{"compound": "tetragonal Mn3NiCu2", "space_group": "P4_2/mmc, No. 131", "method": "r2SCAN meta-GGA", "bulk modulus B0 [GPa]": 123}
{"compound": "FeRhSe2", "space_group": "P-4m2", "system": "sheet, 1 layer", "method": "rVV10", "cleavage energy [J m⁻²]": 0.5}
{"compound": "tetragonal Rb2MnBrCl5", "space_group": "I4mm, No. 107", "method": "r2SCAN+U+rVV10", "volume [Å^3/atom]": 27}
{"compound": "rhombohedral ZrH2Po", "space_group": "R3m, No. 160", "method": "r2SCAN shifted to the HSE06 gap + spin-orbit coupling", "computed E_onset − Eg [eV]": 0.47, "photon energy hν at the 10 per micron onset of direct absorption [eV]": 0.91, "direct contribution to the absorption coefficient at 589 nm [per μm]": 36, "η_max of an ideal 0.5 μm thick solar cell (direct transitions only) [%]": 2.1}
{"compound": "α-mercurous molybdate", "space_group": "C2/c, No. 15", "method": "r2SCAN+rVV10 shifted to the HSE06 gap", "long-wavelength refractive index": 2.52, "electronic dielectric constant": 6.37, "n(589 nm)": 2.75, "long-wavelength birefringence": 0.431, "birefringence at a wavelength of 589 nm": 0.604, "photon energy hν at the 1 per micron onset of direct absorption [eV]": 2.58}
{"compound": "monoclinic barium magnesium disilicate", "method": "r2SCAN meta-GGA", "rms atomic displacement of barium per Cartesian direction at 0 K [Å]": 0.037, "rms atomic displacement of magnesium per Cartesian direction at 0 K [Å]": 0.050, "rms atomic displacement of silicon per Cartesian direction at 0 K [Å]": 0.042, "rms atomic displacement of oxygen per Cartesian direction at 0 K [Å]": 0.060}
{"compound": "rhombohedral MgB2N2", "space_group": "R-3m, No. 166", "system": "neutral boron monovacancy (VB)", "method": "r2SCAN+rVV10", "vacancy-induced change in total magnetic moment [Bohr magnetons]": 0.00}
{"compound": "hexagonal-diamond Ge", "space_group": "P63/mmc", "measured": "Ge (Fd-3m): electron mass = 1.64 m_e (heavy electrons (larger of two masses))", "method": "HSE06 + spin-orbit coupling", "electron effective mass [m₀]": 0.12}
{"compound": "monoclinic BPH", "space_group": "Cm, No. 8", "method": "r2SCAN meta-GGA", "formation energy from the elements [eV atom⁻¹]": -0.3}
{"compound": "orthorhombic Y7In3C2", "space_group": "Cmmm, No. 65", "method": "r2SCAN meta-GGA", "volume [Å^3/atom]": 24}
{"compound": "tetragonal BaMg2Sn2", "space_group": "P4/nmm, No. 129", "system": "p-type conduction", "method": "r2SCAN + spin-orbit coupling", "remark": "The undoped crystal's own electrons and holes change the coefficient by 10 μV/K or more up to 10²¹ per cm³ at 300 K, up to 10²¹ at 600 K and up to 10²¹ at 900 K, and the second set's often at heavier doping and lower temperature too. Those values, of which some even have their sign reversed, hang on the overlap, and on giving electrons and holes the same relaxation time. r2SCAN can close a real gap. HSE06 gives these bands no gap", "S (300 K, doping 1e+18 cm⁻³) [uV/K]": 3, "S (300 K, doping 1e+19 cm⁻³) [uV/K]": 3, "S (300 K, doping 1e+21 cm⁻³) [uV/K]": -13}
{"compound": "monoclinic Ag8Hg3PdGe4Te8S8", "space_group": "C2, No. 5", "method": "r2SCAN+rVV10", "volume [Å^3/atom]": 26}